Au2CsSn2 (C2/m, #12) by r2SCAN meta-GGA -> magnetic moment per formula unit 0.00 μB
Sn2(BO3)Br (P321) by DFT (PBE) -> total spin moment per formula unit 0.00 μB
Cd3MgS4 (P-43m, #215) by r2SCAN+rVV10 -> total spin moment 0.00 μB per formula unit
UNI (P4/nmm) by r2SCAN+D3(BJ) -> net magnetic moment 2.00 μB per formula unit
H9K3Mn2Os (R-3m, #166) by r2SCAN+rVV10 -> total magnetic moment per formula unit 0.00 μ_B
Ga4HfMn2 (Immm, #71) by DFT (PBEsol) (remark: another spin order may be lower) -> magnetic moment per formula unit 5.52 μB
CsF6Ta (Fm-3m, #225) by r2SCAN meta-GGA -> total spin moment 0.00 μB per formula unit
MgN2 (R-3m) by vdW-DF3-opt2 -> total spin moment 0.00 μB/formula unit
HKO (Cmc21, #36) by r2SCAN+rVV10 -> magnetic moment 0.00 μB per formula unit
BaMgNdO6Ta (P21, #4) by r2SCAN meta-GGA (remark: 4f moments left out) -> net magnetic moment 0.00 μB per formula unit
V3CoGaTe8 (R3m) by HSE06 hybrid DFT (remark: doubtful: the cell's symmetry or starting geometry may have kept it from a lower structure; another spin order may be lower) -> net magnetic moment 5.14 μB/formula unit
C2MgNa2O6 (P-3, #147) by r2SCAN meta-GGA -> total spin moment per formula unit 0.00 μB
CrGe2Mn (Fm-3m, #225) by DFT-LDA (remark: another spin order may be lower) -> magnetic moment 2.39 μB per formula unit
BaMn2O9P2 (Pnma, #62) by r2SCAN+U -> total spin moment 0.00 μB/formula unit
Pd6TeV (P4/mmm, #123) by r2SCAN meta-GGA -> net magnetic moment 0.00 μB/formula unit
Bi12O20Ti (I23, #197) by r2SCAN meta-GGA -> net moment per formula unit 0.00 μB